DFT results

We ran r²SCAN+rVV10 on UAgCl₆ (C2/m, No. 12) and found that its C11 is 40.9 GPa, its C12 is 7.8 GPa, its C13 is 22.6 GPa, its C22 is 23.3 GPa, its C23 is 6.8 GPa and its C33 is 37.4 GPa.
We ran DFT-r2SCAN on Zn₂Au₂Sc₃Ge₂ (Cm, No. 8) and found that its bulk modulus K is 101 GPa.
When ordered ZnSn₀.₅Si₀.₅As₂ (I4̄2m, No. 121) is calculated with DFT-PBEsol, the cell volume per atom is 23 A^3/atom.
We ran DFT-r2SCAN on Mo₂NbTi₈ (C2/m, No. 12) and found that its calculated bandgap is 0.0 eV.